Simulation summary

formula; space group; system; method; result
orthorhombic Co1 Ni4 Pt1 W6; Amm2, no. 38; -; OFR2; DOS near E_F (about ±0.4 eV) 0.783 states/eV per atom
monoclinic Ni4 Pt5; C2/m, no. 12; -; r2SCAN; "electron occupation of the 3d subshell per nickel atom 8.7; mean energy of the filled nickel 3d states measured from the Fermi level -2.11 eV; electron occupation of the 5d subshell per platinum atom 9.0; mean energy of the filled platinum 5d states measured from the Fermi level -3.72 eV"
orthorhombic Al5 Au1 Mo1 Ta1; Pmm2, no. 25; -; PBEsol; DOS near E_F (about ±0.2 eV) 0.307 states/eV per atom
orthorhombic Ir1 O6 Pa1 Rb1; Imma, no. 74; -; r2SCAN; total magnetic moment per atom 0.00 Bohr magnetons per atom
CuAg14Zn; Amm2; -; r2SCAN; mean atomic volume 16.8 Å³ per atom
orthorhombic Ba3 Ga2 N4; Pnna, no. 52; electron transport; r2SCAN + spin-orbit coupling; "Seebeck coefficient at 600 K and a carrier concentration of 1e+18 cm⁻³ -478 μV K⁻¹; Seebeck coefficient at 600 K and a carrier concentration of 1e+19 cm⁻³ -283 μV K⁻¹; Seebeck coefficient at 600 K and a carrier concentration of 1e+20 cm⁻³ -116 μV K⁻¹; Seebeck coefficient at 600 K and a carrier concentration of 1e+21 cm⁻³ -14 μV K⁻¹"
triclinic C18H14N2O4S; P-1, no. 2; -; r2SCAN+rVV10; valence-band separation E_v1 − E_v2 0.02 eV
monoclinic Al4 P6 S18; C2, no. 5; at 300 K; r2SCAN+rVV10; "phonon frequency at 50% of cumulative κ_lat (grain size 100 nm) 59 cm-1; phonon frequency at 90% of cumulative κ_lat (grain size 100 nm) 96 cm-1"